compound; symmetry; system; method; E_vac − E_CBM [eV]
BaInNbO5; C2/c; (100) surface, ending in O over O and BaInNbO, from the bulk band edges; HSE06; 2.85
alpha-cesium chloride; Pm-3m; (321)-oriented surface, a half layer of CsCl termination above CsCl, from the bulk band edges; r²SCAN+rVV10; 0.18
Hg₂Cd₂MgS₅; Imm2; (100)-oriented surface, 8.2 Å thick film; PBEsol; 4.57
AuCuSeS₃; P2₁/m; (10-1)-oriented surface, Se termination above 2 S, from the bulk band edges; HSE06; 4.95